DFT results

Q: What does r²SCAN+U shifted to the HSE06 gap give for tetragonal VPbO3?
A: The energy at which direct absorption first reaches 1 per micrometre is 3.34 eV, the computed offset of the absorption onset above the band gap is 0.15 eV, the energy at which direct absorption first reaches 10 per micrometre is 3.60 eV, the coefficient of direct absorption for 589 nm light is 0.00 per μm and the ideal solar cell efficiency η (thickness L = 0.5 μm, direct absorption) is 1.8 %.

Task: estimate the r²SCAN shifted to the HSE06 gap result for K3TlSe2O6 [P-3, #147].
Answer: energy at which direct absorption first reaches 1 per micrometre 4.58 eV, computed offset of the absorption onset above the band gap 0.21 eV, energy at which direct absorption first reaches 10 per micrometre 4.65 eV, coefficient of direct absorption for 589 nm light 0.00 per μm and ideal solar cell efficiency η (thickness L = 0.5 μm, direct absorption) 0.0 %

Q: What does r²SCAN+rVV10 shifted to the HSE06 gap give for SrNa2I2Br2 [C2/m, #12]?
A: The energy at which direct absorption first reaches 1 per micrometre is 4.48 eV, the computed offset of the absorption onset above the band gap is 0.22 eV, the energy at which direct absorption first reaches 10 per micrometre is 5.53 eV, the coefficient of direct absorption for 589 nm light is 0.00 per μm and the ideal solar cell efficiency η (thickness L = 0.5 μm, direct absorption) is 0.0 %.

Task: estimate the r²SCAN+rVV10 shifted to the HSE06 gap result for NbAgK2S4 [Fddd, #70].
Answer: energy at which direct absorption first reaches 1 per micrometre 3.13 eV, computed offset of the absorption onset above the band gap 0.06 eV, energy at which direct absorption first reaches 10 per micrometre 3.54 eV, coefficient of direct absorption for 589 nm light 0.00 per μm and ideal solar cell efficiency η (thickness L = 0.5 μm, direct absorption) 3.3 %

Q: What does r²SCAN shifted to the HSE06 gap give for lutetium carbodiimide (Lu2(CN2)3) [R32, #155]?
A: The energy at which direct absorption first reaches 1 per micrometre is 5.00 eV, the computed offset of the absorption onset above the band gap is 0.07 eV, the energy at which direct absorption first reaches 10 per micrometre is 5.03 eV, the coefficient of direct absorption for 589 nm light is 0.00 per μm and the ideal solar cell efficiency η (thickness L = 0.5 μm, direct absorption) is 0.0 %.

Q: What does r²SCAN+U shifted to the HSE06 gap give for iron(II) aluminate (FeAl2O4) [I41/amd, #141]?
A: The energy at which direct absorption first reaches 1 per micrometre is 3.98 eV, the computed offset of the absorption onset above the band gap is 0.57 eV, the energy at which direct absorption first reaches 10 per micrometre is 5.88 eV, the coefficient of direct absorption for 589 nm light is 0.00 per μm and the ideal solar cell efficiency η (thickness L = 0.5 μm, direct absorption) is 0.1 %.

Task: estimate the r²SCAN+rVV10 shifted to the HSE06 gap result for In3ZnNa3Cl8 [R-3m, #166].
Answer: energy at which direct absorption first reaches 1 per micrometre 3.56 eV, computed offset of the absorption onset above the band gap 0.50 eV, energy at which direct absorption first reaches 10 per micrometre 3.65 eV, coefficient of direct absorption for 589 nm light 0.00 per μm and ideal solar cell efficiency η (thickness L = 0.5 μm, direct absorption) 0.9 %

Task: estimate the r²SCAN shifted to the HSE06 gap result for Y2Mo3O12 [Pba2].
Answer: energy at which direct absorption first reaches 1 per micrometre 5.19 eV, computed offset of the absorption onset above the band gap 0.15 eV, energy at which direct absorption first reaches 10 per micrometre 5.57 eV, coefficient of direct absorption for 589 nm light 0.00 per μm and ideal solar cell efficiency η (thickness L = 0.5 μm, direct absorption) 0.0 %

Task: estimate the r²SCAN+rVV10 shifted to the HSE06 gap result for C22H34Cu2I2O4S4 [C2/m, #12].
Answer: energy at which direct absorption first reaches 1 per micrometre 4.35 eV, computed offset of the absorption onset above the band gap 0.76 eV, energy at which direct absorption first reaches 10 per micrometre 5.12 eV, coefficient of direct absorption for 589 nm light 0.00 per μm and ideal solar cell efficiency η (thickness L = 0.5 μm, direct absorption) 0.1 %

Task: estimate the r²SCAN+rVV10 shifted to the HSE06 gap result for RbNaGa2Br8 [R-3].
Answer: energy at which direct absorption first reaches 1 per micrometre 4.81 eV, computed offset of the absorption onset above the band gap 0.02 eV, energy at which direct absorption first reaches 10 per micrometre 5.26 eV, coefficient of direct absorption for 589 nm light 0.00 per μm and ideal solar cell efficiency η (thickness L = 0.5 μm, direct absorption) 0.0 %

Task: estimate the r²SCAN shifted to the HSE06 gap result for Ta2PbLi2O7 [I4/mmm, #139].
Answer: energy at which direct absorption first reaches 1 per micrometre 4.83 eV, computed offset of the absorption onset above the band gap 1.32 eV, energy at which direct absorption first reaches 10 per micrometre 5.05 eV, coefficient of direct absorption for 589 nm light 0.00 per μm and ideal solar cell efficiency η (thickness L = 0.5 μm, direct absorption) 0.0 %

Q: What does r²SCAN+rVV10 shifted to the HSE06 gap give for In2Pb3Cl8 [C2/m, #12]?
A: The energy at which direct absorption first reaches 1 per micrometre is 2.92 eV, the computed offset of the absorption onset above the band gap is 0.08 eV, the energy at which direct absorption first reaches 10 per micrometre is 3.61 eV, the coefficient of direct absorption for 589 nm light is 0.00 per μm and the ideal solar cell efficiency η (thickness L = 0.5 μm, direct absorption) is 5.1 %.

Q: What does r²SCAN shifted to the HSE06 gap give for Zn3(BO3)(PO4) [Cm]?
A: The energy at which direct absorption first reaches 1 per micrometre is 6.22 eV, the computed offset of the absorption onset above the band gap is 0.91 eV, the energy at which direct absorption first reaches 10 per micrometre is 7.29 eV, the coefficient of direct absorption for 589 nm light is 0.00 per μm and the ideal solar cell efficiency η (thickness L = 0.5 μm, direct absorption) is 0.0 %.

Q: What does r²SCAN+rVV10 shifted to the HSE06 gap give for C12H12CuN4O4 [C2/c, #15]?
A: The energy at which direct absorption first reaches 1 per micrometre is 3.09 eV, the computed offset of the absorption onset above the band gap is 0.00 eV, the energy at which direct absorption first reaches 10 per micrometre is 4.91 eV, the coefficient of direct absorption for 589 nm light is 0.00 per μm and the ideal solar cell efficiency η (thickness L = 0.5 μm, direct absorption) is 3.0 %.

Q: What does r²SCAN shifted to the HSE06 gap give for BaCs2As2O6 [C2/m, #12]?
A: The energy at which direct absorption first reaches 1 per micrometre is 5.26 eV, the computed offset of the absorption onset above the band gap is 0.01 eV, the energy at which direct absorption first reaches 10 per micrometre is 5.39 eV, the coefficient of direct absorption for 589 nm light is 0.00 per μm and the ideal solar cell efficiency η (thickness L = 0.5 μm, direct absorption) is 0.0 %.

Q: What does r²SCAN+U+rVV10 shifted to the HSE06 gap give for TiCaKCl6 [C2/c, #15]?
A: The energy at which direct absorption first reaches 1 per micrometre is 2.93 eV, the computed offset of the absorption onset above the band gap is 0.13 eV, the energy at which direct absorption first reaches 10 per micrometre is 5.10 eV, the coefficient of direct absorption for 589 nm light is 0.00 per μm and the ideal solar cell efficiency η (thickness L = 0.5 μm, direct absorption) is 1.2 %.